Formula & Space group & System & Theory & Result \\
\hline
ordered SrAuSb0.5P0.5 & #187 & - & r2SCAN+rVV10 & reflectivity for light of wavelength 450 nm 45 %; reflectivity for light of wavelength 550 nm 48 %; reflectivity for light of wavelength 633 nm 45 %; reflectivity for light of wavelength 650 nm 45 % \\
wurtzite AlN & #186 & nearest-neighbor Mg_Al–Ca_Al pair & hybrid DFT (HSE06) & net spin moment at charge -1 1 μB; net spin moment at charge -2 0 μB \\
WO2F2 & #63 & - & r2SCAN+rVV10 and r2SCAN & averaged LO-phonon energy E_LO 80 meV \\
HfO2 & #29 & nearest-neighbor V_O–Y_Hf pair & hybrid DFT (HSE06) & binding energy E_b (Y_Hf× + V_O•• -> (Y_Hf–V_O)••, positive if bound) 0.51 eV; binding energy E_b (Y_Hf′ + V_O•• -> (Y_Hf–V_O)•, positive if bound) 0.74 eV; binding energy E_b (Y_Hf′ + V_O• -> (Y_Hf–V_O)×, positive if bound) 0.59 eV; binding energy E_b (Y_Hf′ + V_O× -> (Y_Hf–V_O)′, positive if bound) 0.04 eV; binding energy E_b (Y_Hf′ + V_O′′ -> (Y_Hf–V_O)′′′, positive if bound) -0.06 eV \\
CaBa14Na17N6 & #2 & - & DFT (r2SCAN) & 24 component of the elastic stiffness tensor in Voigt notation -0.5 GPa; 25 component of the elastic stiffness tensor in Voigt notation 0.1 GPa; 26 component of the elastic stiffness tensor in Voigt notation -1.8 GPa; 34 component of the elastic stiffness tensor in Voigt notation -0.3 GPa; 35 component of the elastic stiffness tensor in Voigt notation -1.2 GPa; 36 component of the elastic stiffness tensor in Voigt notation 0.2 GPa \\
Ni6FeW2 & #12 & - & DFT (r2SCAN) & net spin moment 0.0 μ_B/atom \\
ZrMnCuS4 & #74 & absolute temperature 300 K & DFT (r2SCAN) & Λ_median of heat-carrying phonons 48 nm; median group velocity v_g of the heat carriers 2.8 km/s; median phonon lifetime (heat-carrying modes) 17 ps \\
C3H10Cl2N2 & #14 & - & r2SCAN+rVV10 & 2p-projected electron count per C site in the occupied bands 3.0; band center ε_2p − E_VBM of occupied C states -5.23 eV; 1s-projected electron count per H site in the occupied bands 0.6; band center ε_1s − E_VBM of occupied H states -5.47 eV; 2p-projected electron count per N site in the occupied bands 3.0; band center ε_2p − E_VBM of occupied N states -5.11 eV \\
MoHf2Ba3O9 & #12 & - & r2SCAN+U & T_N 51 K; magnetic ordering temperature in the mean-field approximation 93 K; Curie–Weiss temperature -99 K; bandwidth of spin-wave excitations 25 meV; largest spin-wave velocity 18 km/s; magnon velocity (minimum) 3.3 km/s \\
Rb2AgNbSe4 & Fddd & - & r2SCAN+rVV10 & average Bader volume per Rb atom 29.2 Å³; average Bader volume per Ag atom 23.0 Å³; average Bader volume per Nb atom 15.3 Å³; average Bader volume per Se atom 39.0 Å³ \\
TaCa7Si2N9 & #11 & - & DFT (r2SCAN) & E_above_hull 0.0 meV atom⁻¹; cohesive energy (E_coh) 5.37 eV per atom; volumetric mass density 4.01 g/cm^3; formation energy with SOC -1.420 eV per atom \\
RuZrCaO6 & #163 & absolute temperature 300 K & DFT (r2SCAN) & wavenumber below which modes carry 50% of the heat in a polycrystal with 100 nm grains 59 cm^-1; wavenumber below which modes carry 90% of the heat in a polycrystal with 100 nm grains 192 cm^-1 \\